{"compound": "LiNbPt6", "space_group": "No. 123", "method": "r2SCAN", "shortest Li–Pt distance [Å]": 2.75, "Pt–Pt nearest-neighbor distance [Å]": 2.75, "shortest Nb–Pt distance [Å]": 2.77}
{"compound": "As2P", "space_group": "No. 12", "method": "r2SCAN+rVV10", "bulk modulus K [GPa]": 23}
{"compound": "ordered chalcopyrite ZnSnP2", "method": "r2SCAN", "axial strain εa (%) at a volume strain of 1%": 0.34, "Δc/c (%) per 1% ΔV/V": 0.32}
{"compound": "CrFe3Se4", "space_group": "No. 215", "method": "MACE-MPA-0 (machine-learned potential)", "bulk modulus K [GPa]": 34}
{"compound": "NiZnSn2O6", "space_group": "No. 146", "method": "r2SCAN", "atomic volume [Å³/atom]": 11}
{"compound": "SrPt6B4", "space_group": "P-3m1", "method": "r2SCAN", "average atomic basin volume of strontium from Bader analysis [Å^3]": 19.6, "average atomic basin volume of platinum from Bader analysis [Å^3]": 21.0, "average atomic basin volume of boron from Bader analysis [Å^3]": 6.8}
{"compound": "pyrite-type MgO2", "method": "r2SCAN", "⟨q_Bader⟩(Mg) [e]": 1.76, "⟨q_Bader⟩(O) [e]": -0.88}
{"compound": "C8H10N4NiO6S2", "space_group": "No. 2", "method": "r2SCAN+rVV10", "E_f [eV per atom]": -0.5}
{"compound": "CaMg30NiO32", "space_group": "No. 123", "method": "r2SCAN+U shifted to the HSE06 gap", "direct absorption onset at α = 1 μm⁻¹ [eV]": 6.19, "theoretical excess of the optical onset over the energy gap [eV]": 0.87, "direct absorption onset at α = 10 μm⁻¹ [eV]": 6.96, "direct contribution to the absorption coefficient at 589 nm [per μm]": 0.00, "ideal solar cell efficiency for a 0.5 μm thick absorber with direct absorption only [%]": 0.0}
{"compound": "La2Zn2O5", "space_group": "No. 62", "system": "Mg_La center, in the growth that favours it most", "method": "r2SCAN with HSE06 band edges", "ΔHf (EF = E_VBM + Eg/2) [eV]": 0.18}
{"compound": "TiRu5Si4(101) slab", "space_group": "No. 123", "system": "11.5 Å film", "method": "HISS", "WF [eV]": 4.1}
{"compound": "TiNiCo2", "space_group": "No. 123", "method": "PBEsol+DMFT", "largest persistent d-electron local moment in the paramagnet [μ_B]": 0.366, "max. d-shell μ_inst [μ_B]": 1.617, "mass enhancement m*/m": 1.636}
{"compound": "ordered W0.5Mo0.5Se2", "space_group": "No. 187", "system": "V_Mo center", "method": "r2SCAN+rVV10 with HSE06 band edges", "ZPL (h⁺ capture at q = -2) [eV]": 0.96, "E_rel (h⁺ capture at q = -2) [eV]": 0.07, "free-to-bound emission peak (radiative hole capture, initial q = -2) [eV]": 0.89, "spectral width of the emission at room temperature (h⁺ capture, initial q = -2) [eV]": 0.14}
{"compound": "SeICl", "space_group": "No. 1", "method": "PBEsol+D3", "minimum optical phonon frequency ω_min at the Γ point (imaginary modes negative) [cm-1]": 47.67}
{"compound": "CdGaAsSe", "space_group": "No. 160", "system": "on the lattice of CdInAsSe", "method": "HISS+SOC", "theoretical minimum direct energy gap [eV]": 0.587}
{"compound": "Y6NiRu", "space_group": "No. 26", "method": "r2SCAN", "average atomic basin volume of yttrium from Bader analysis [Å^3]": 23.4, "average atomic basin volume of nickel from Bader analysis [Å^3]": 34.6, "average atomic basin volume of ruthenium from Bader analysis [Å^3]": 39.6}
{"compound": "Sr3InGaSn2", "space_group": "No. 44", "method": "r2SCAN", "DOS at the Fermi level [per eV per atom]": 0.28}
{"compound": "K2Au2SnS4", "space_group": "P-1", "system": "N on S's site, site 2i at 0.28 0.41 0.78", "method": "r2SCAN+rVV10 with HSE06 band edges", "(0/+1) thermodynamic transition level above the valence band edge [eV]": 0.27, "donor ionization energy (0/+1) [eV]": 2.39, "acceptor ionization energy (-1/0) [eV]": 1.51, "(-1/0) thermodynamic transition level below the conduction band edge [eV]": 1.16}
{"compound": "RbNa2TcO4", "space_group": "I-4", "method": "PET-OMat-S (machine-learned potential)", "atomic volume [Å³/atom]": 18}
{"compound": "NiB4O7", "space_group": "Cmcm", "system": "at 300 K", "method": "r2SCAN+U", "lattice thermal conductivity along the a axis [W m⁻¹ K⁻¹]": 33, "lattice thermal conductivity along the b axis [W m⁻¹ K⁻¹]": 37, "lattice thermal conductivity κl in the c direction [W m⁻¹ K⁻¹]": 38}
{"compound": "Li2CaAg2Sb2", "space_group": "R-3m", "method": "WC", "electronic density of states near the Fermi level (within about 0.2 eV) [states/eV per atom]": 0.131}
{"compound": "glassy Mo0.64Nb0.36", "method": "r2SCAN", "remark": "a learned potential made the glass", "ρ [g/cm3]": 9.275, "average coordination number": 12.88, "average bond length [Å]": 2.940, "per-atom formation energy [eV per atom]": 0.260}
{"compound": "MgZn2CdTe4", "space_group": "No. 6", "method": "HSE06", "atomic volume [Å³/atom]": 32}
{"compound": "Ba8Y4CuW3O24", "space_group": "No. 139", "method": "r2SCAN", "me* [m_e]": 0.77}
{"compound": "Pd3Pt3Al2", "space_group": "Pmmm", "method": "r2SCAN", "ε′(633 nm)": 1.0, "ε2 at 633 nm": 36}
{"compound": "LaPdSbO6", "space_group": "P312", "system": "N on O's site", "method": "r2SCAN with HSE06 band edges", "number of unpaired electrons in the 0 charge state": 1, "number of unpaired electrons in the -1 charge state": 0.00}
{"compound": "Ca2MgIn5", "space_group": "I4/mmm", "method": "r2SCAN", "In 5s orbital occupancy per atom": 1.3, "occupied In 5s band center relative to the Fermi level [eV]": -5.14, "In 5p orbital occupancy per atom": 2.4, "occupied In 5p band center relative to the Fermi level [eV]": -2.45}
{"compound": "MoGeSi", "space_group": "No. 65", "method": "HSE06", "atomic volume [Å³/atom]": 14}
{"compound": "Zr2PtCu", "space_group": "P21/m", "method": "r2SCAN", "bulk modulus K [GPa]": 148}
{"compound": "AlSiCN(130) slab", "space_group": "No. 31", "method": "r2SCAN", "surface energy per unit area [J m⁻²]": 2.5}
{"compound": "montroydite (HgO)", "system": "+1.12% shear strain between [100] and [001]", "method": "vdW-DF-cx", "remark": "doubtful: it relaxed to a cell whose proportions differ from the given one's by over 8%", "strain energy [meV/atom]": 0.133, "shearing stress [GPa]": 0.256}
{"compound": "Hf2Bi(001) slab", "space_group": "No. 12", "method": "r2SCAN+D4", "WF [eV]": 4.0}